Computed values

DFT (r2SCAN) gives Ti5Fe3 (P4/mmm) an energy above hull of 47 meV/atom, a cohesive energy of 4.80 eV/atom, a states at Fermi level of 0.72 per eV per atom, an unenhanced Sommerfeld coefficient of 13.60 mJ/(mol K²) and a density of 6.16 g/cm³.
r²SCAN+rVV10 predicts that Ba2ScZrSe6 (Fm-3m) has an energy above hull of 112 meV/atom, a cohesive energy of 4.95 eV/atom, a states at Fermi level of 0.36 per eV per atom, an unenhanced Sommerfeld coefficient of 8.4 mJ/(mol K²) and a density of 5.17 g/cm³.
DFT (r2SCAN) gives Cs2InW3O12 (R-3m) an energy above hull of 91 meV/atom, a cohesive energy of 5.60 eV/atom, a states at Fermi level of 0.47 per eV per atom, an unenhanced Sommerfeld coefficient of 19.8 mJ/(mol K²), a density of 6.51 g/cm³ and a formation energy with spin-orbit coupling of -2.159 eV/atom.
DFT (r2SCAN) predicts that CaAlSi (P6_3/mmc) has an energy above hull of 0.0 meV/atom, a cohesive energy of 3.89 eV/atom, a states at Fermi level of 0.35 per eV per atom, an unenhanced Sommerfeld coefficient of 2.49 mJ/(mol K²) and a density of 2.38 g/cm³.
DFT (r2SCAN) predicts that La2Cu3SnGe4 (P-4m2) has an energy above hull of 116 meV/atom, a cohesive energy of 4.29 eV/atom, a states at Fermi level of 0.24 per eV per atom, an unenhanced Sommerfeld coefficient of 5.7 mJ/(mol K²), a density of 7.40 g/cm³ and a formation energy with spin-orbit coupling of -0.456 eV/atom.
DFT (r2SCAN) gives Y3ReB7 (Cmcm) an energy above hull of 0.0 meV/atom, a cohesive energy of 6.42 eV/atom, a states at Fermi level of 0.30 per eV per atom, an unenhanced Sommerfeld coefficient of 7.7 mJ/(mol K²), a density of 6.70 g/cm³ and a formation energy with spin-orbit coupling of -0.662 eV/atom.
r²SCAN+rVV10 gives Ac3GeSe2 (Immm) an energy above hull of 0.0 meV/atom, a cohesive energy of 5.35 eV/atom, a states at Fermi level of 0.31 per eV per atom, an unenhanced Sommerfeld coefficient of 4.32 mJ/(mol K²), a density of 7.74 g/cm³ and a formation energy with spin-orbit coupling of -1.847 eV/atom.
DFT (r2SCAN) predicts that NdPtIn (P-62m) (remark: 4f levels left out) has an energy above hull of 0.0 meV/atom, a states at Fermi level of 0.82 per eV per atom, an unenhanced Sommerfeld coefficient of 5.79 mJ/(mol K²), a density of 10.91 g/cm³ and a formation energy with spin-orbit coupling of -1.075 eV/atom.
DFT (r2SCAN) predicts that ScZn2In (P4/mmm) has an energy above hull of 51 meV/atom, a cohesive energy of 2.67 eV/atom, a states at Fermi level of 0.58 per eV per atom, an unenhanced Sommerfeld coefficient of 5.44 mJ/(mol K²) and a density of 6.60 g/cm³.
r²SCAN+rVV10 gives U3ZrSb5 (P6_3/mcm) an energy above hull of 0.0 meV/atom, a cohesive energy of 4.95 eV/atom, a states at Fermi level of 0.56 per eV per atom, an unenhanced Sommerfeld coefficient of 11.88 mJ/(mol K²), a density of 10.03 g/cm³ and a formation energy with spin-orbit coupling of -0.722 eV/atom.
DFT (r2SCAN) gives YMg5Ni (Cmcm) an energy above hull of 0.0 meV/atom, a cohesive energy of 2.60 eV/atom, a states at Fermi level of 0.47 per eV per atom, an unenhanced Sommerfeld coefficient of 7.84 mJ/(mol K²) and a density of 2.99 g/cm³.
DFT (r2SCAN) predicts that Ti10VSb5 (I422) has an energy above hull of 3 meV/atom, a cohesive energy of 4.53 eV/atom, a states at Fermi level of 0.80 per eV per atom, an unenhanced Sommerfeld coefficient of 30.2 mJ/(mol K²), a density of 6.49 g/cm³ and a formation energy with spin-orbit coupling of -0.512 eV/atom.
DFT (r2SCAN) gives Sc5AgGa2 (I4/mcm) an energy above hull of 39 meV/atom, a cohesive energy of 4.02 eV/atom, a states at Fermi level of 0.90 per eV per atom, an unenhanced Sommerfeld coefficient of 16.96 mJ/(mol K²) and a density of 4.62 g/cm³.
r²SCAN+rVV10 gives FrPdPo (C2/m) an energy above hull of 33 meV/atom, a states at Fermi level of 0.35 per eV per atom, an unenhanced Sommerfeld coefficient of 2.49 mJ/(mol K²), a density of 7.97 g/cm³ and a formation energy with spin-orbit coupling of -0.558 eV/atom.
DFT (r2SCAN) predicts that CeNi2Zn (P6_3/mmc) has an energy above hull of 46 meV/atom, a cohesive energy of 4.01 eV/atom, an unenhanced Sommerfeld coefficient of 10.04 mJ/(mol K²) and a density of 8.72 g/cm³.
DFT (r2SCAN) predicts that GdNb2N4 (Cmcm) has an energy above hull of 0.0 meV/atom, a cohesive energy of 6.57 eV/atom, a states at Fermi level of 0.15 per eV per atom, an unenhanced Sommerfeld coefficient of 2.52 mJ/(mol K²) and a density of 7.98 g/cm³.
DFT (r2SCAN) predicts that Ba6Sr8Ni (R-3) has an energy above hull of 17 meV/atom, a cohesive energy of 2.08 eV/atom, a states at Fermi level of 0.94 per eV per atom, an unenhanced Sommerfeld coefficient of 33.1 mJ/(mol K²) and a density of 3.07 g/cm³.
DFT (r2SCAN) gives ScNbSnC (P6_3mc) an energy above hull of 17 meV/atom, a cohesive energy of 6.01 eV/atom, a states at Fermi level of 0.41 per eV per atom, an unenhanced Sommerfeld coefficient of 3.88 mJ/(mol K²), a density of 6.70 g/cm³ and a formation energy with spin-orbit coupling of -0.680 eV/atom.
DFT (r2SCAN) gives Cu6AuGe (P-6m2) an energy above hull of 13 meV/atom, a cohesive energy of 3.84 eV/atom, a states at Fermi level of 0.30 per eV per atom, an unenhanced Sommerfeld coefficient of 5.68 mJ/(mol K²), a density of 10.61 g/cm³ and a formation energy with spin-orbit coupling of -0.015 eV/atom.
DFT (r2SCAN) predicts that Sc2Sn5 (Pmmn) has an energy above hull of 14 meV/atom, a cohesive energy of 3.87 eV/atom, a states at Fermi level of 0.39 per eV per atom, an unenhanced Sommerfeld coefficient of 6.44 mJ/(mol K²), a density of 6.71 g/cm³ and a formation energy with spin-orbit coupling of -0.391 eV/atom.
DFT (r2SCAN) gives Pt6B (Fddd) an energy above hull of 28 meV/atom, a cohesive energy of 5.86 eV/atom, a states at Fermi level of 0.98 per eV per atom, an unenhanced Sommerfeld coefficient of 16.24 mJ/(mol K²), a density of 19.43 g/cm³ and a formation energy with spin-orbit coupling of -0.087 eV/atom.
r²SCAN+rVV10 predicts that Rb2CeSnTe4 (P2/m) has an energy above hull of 57 meV/atom, a cohesive energy of 3.57 eV/atom, a states at Fermi level of 1.12 per eV per atom, an unenhanced Sommerfeld coefficient of 21.12 mJ/(mol K²), a density of 5.11 g/cm³ and a formation energy with spin-orbit coupling of -1.121 eV/atom.
DFT (r2SCAN) gives YRh2Al5 (Immm) an energy above hull of 138 meV/atom, a cohesive energy of 4.91 eV/atom, a states at Fermi level of 0.45 per eV per atom, an unenhanced Sommerfeld coefficient of 8.48 mJ/(mol K²) and a density of 5.12 g/cm³.
r²SCAN+rVV10 gives La6Ge2SbTe3 (C2/m) an energy above hull of 0.0 meV/atom, a cohesive energy of 5.24 eV/atom, a states at Fermi level of 0.23 per eV per atom, an unenhanced Sommerfeld coefficient of 6.6 mJ/(mol K²), a density of 6.19 g/cm³ and a formation energy with spin-orbit coupling of -1.584 eV/atom.